indium gallium zinc oxide (P2/m, no. 10), pair made of aluminum replacing zinc and aluminum replacing zinc, compositionally ordered alloy / HSE06 / Eb (energy cost of separating the pair) for Al_Zn⁺¹ + Al_Zn⁺¹ → (Al_Zn–Al_Zn)⁺² -0.44 eV
ZrMn6Si6 (P6/mmm, no. 191) / r2SCAN+DMFT at 600 K with a fixed double counting / magnetic-ion PDOS normalized to the total DOS at the poorer DMFT gap edge (0 when the gap is absent or determined by a wide band) 0.00 %
Hf2Zr8Ti (C2/m, no. 12) / r2SCAN / Hf 5d orbital occupancy per atom 2.9 / Hf 5d-band center vs. EF (occupied states) -1.40 eV / Zr 4d orbital occupancy per atom 3.1 / Zr 4d-band center vs. EF (occupied states) -1.42 eV / Ti 3d orbital occupancy per atom 2.9 / Ti 3d-band center vs. EF (occupied states) -1.15 eV
MgNiPdO4 (P2/m, no. 10) / r2SCAN+U / formation enthalpy -1.5 eV/atom
Hf2TiNi2Pd2As4 (Pm, no. 6), electron carriers / r2SCAN + SOC (remark: The undoped crystal's own electrons and holes change the coefficient by 10 μV/K or more up to 10²⁰ per cm³ at 300 K, up to 10²¹ at 600 K and up to 10²¹ at 900 K, and the second set's often at heavier doping and lower temperature too. Those values hang on the overlap, and on giving electrons and holes the same relaxation time. r2SCAN can close a real gap. HSE06 gives these bands no gap) / peak τ-scaled power factor σS²/τ at 300 K 6.8 ×10¹⁰ W/(m K² s) / peak τ-scaled power factor σS²/τ at 600 K 10 ×10¹⁰ W/(m K² s) / peak τ-scaled power factor σS²/τ at 900 K 6.3 ×10¹⁰ W/(m K² s)
Cs2(AsF6)F2 (C2/m) / r2SCAN / VB1–VB2 splitting in the spin channel of the VBM 0.14 eV / absolute energy difference between the majority- and minority-spin VBMs 0.39 eV
MgZn2As2 (P-3m1, no. 164) / SevenNet-l3i5 (machine-learned potential) / Voigt–Reuss–Hill shear modulus 11.80 GPa / modulus of elasticity (Hill average) 33.09 GPa / elastic constant C11 91.41 GPa / elastic constant C12 50.15 GPa / elastic constant C13 34.73 GPa / elastic constant C33 86.49 GPa
Sr3Ag3Ga8 (Immm, no. 71) / r2SCAN / real permittivity ε′ at 633 nm -3.1 / Im(ε) at 633 nm 25